Simulation summary

AuNb (No. 123), (110) slab, t$_{film}$ = 6.0 Å | mBEEF | vacuum work function 4.31 eV
In$_5$Te$_6$ (No. 12), (131) slab | r²SCAN+rVV10 | vacuum work function 4.69 eV